Computed values

formula, symmetry, method, remark, result
M-type LuTaO4, -, HSE06, -, cell volume V (24 atoms) 285.4 Å³
scandium cobalt tantalum oxide ScCo2TaO6, R3, HSE12s, "doubtful: the cells may be in different spin or electronic states, so their differences needn't come from the stated change", "cell volume (hexagonal axes, 30 atoms) 313.8 Å³; volume per atom 10.46 Å³"
ordered Cs0.5K0.5InO, Cm, HISS, -, conventional cell volume (12 atoms) 309.5 Å³
SiGe5, P2_1, GFN1-xTB (tight binding), -, unit cell volume 264.0 Å³; number of atoms in the cell 12
calcium lead iodide Ca3PbI8, P-3m1, PBEsol+D3(BJ), -, cell volume 431.9 Å³; number of formula units Z 1
iron scandium aluminum oxide FeSc2AlO6, P31m, r2SCAN+U, -, volume of the conventional unit cell (30 atoms) 321.0 Å³
Zn4S3Se, P3m1, PBEsol, -, unit cell volume 160.1 Å³; number of formula units Z 1
CoNi2Cu2, R3m, EAM (force field), -, unit cell volume (hexagonal axes) 169.3 Å³; number of atoms in the cell 15
PdAl3O6H2, P-3m1, r2SCAN, -, cell volume (Z = 1) 102.4 Å³; volume per atom 8.530 Å³
rocksalt GaTe, Fm-3m, AM05, -, unit-cell volume 194.7 Å³; number of formula units Z 4
Sc6ZnTe2, P-62m, PET-OMat-S (machine-learned potential), -, unit cell volume (9 atoms) 203.1 Å³
La2W2O7(TeO3)2, P-1, r2SCAN, -, unit cell volume 548.0 Å³; number of atoms in the cell 38
Sr-Ca-Cu compound SrCa3Cu, Pm-3m, LDA, -, unit cell volume 174.0 Å³; number of formula units Z 1; volume per atom 34.81 Å³
lithium zinc oxide Li6Zn13O16, P-43n, r2SCAN, -, unit-cell volume 760.9 Å³; number of atoms in the cell 70; volume per atom 10.87 Å³
In4As3Bi, Amm2, GFN1-xTB (tight binding), -, cell volume (Z = 2) 502.6 Å³
GeSi6C, P3m1, HSE06, -, cell volume V 142.6 Å³; number of atoms in the cell 8
Fe-Co-Ni compound FeCo2Ni, P4/mmm, PBE, -, cell volume V 44.44 Å³; number of atoms in the cell 4
hcp Mg, -, PET-OMAD-S (machine-learned potential), -, cell volume (2 atoms) 44.83 Å³
PbSnSTe, R3m, SevenNet-l3i5 (machine-learned potential), -, volume of the conventional unit cell (hexagonal axes) 711.8 Å³; number of atoms in the cell 24
GeS, R3m, r2SCAN+rVV10, -, conventional cell volume (hexagonal axes) 123.3 Å³; number of atoms in the cell 6
rutile-type CrO2, -, r2SCAN+U, -, unit-cell volume (Z = 2) 56.88 Å³
praseodymium gold germanide PrAuGe, P6_3mc, PBEsol, -, volume of the conventional unit cell (Z = 2) 130.3 Å³; volume per atom 21.71 Å³
Ti-Bi compound Ti3Bi, Cmcm, r2SCAN, -, unit-cell volume 301.0 Å³; number of formula units Z 4; volume per atom 18.81 Å³
Ba2GeTe5, Cm, r2SCAN+rVV10, -, volume of the conventional unit cell 605.0 Å³; number of atoms in the cell 16